Computed values

| crystal | symmetry | theory | result |
|---|---|---|---|
| ZrTi₅N₆ | C2/m | PBE | conventional cell volume 241.7 Å³; number of formula units Z 2; volume per atom 10.07 Å³ |
| Hf8Al2C3N3 | P3m1 | PBE | cell volume V (16 atoms) 227.0 Å³ |
| Ga₆Te₂Se₃S | P3m1 | SevenNet-0+D3(BJ) (machine-learned potential) | volume of the conventional unit cell (12 atoms) 307.2 Å³ |
| Pb₂O₃ (lead sesquioxide) | P6₃22 | r2SCAN | unit cell volume (20 atoms) 362.0 Å³ |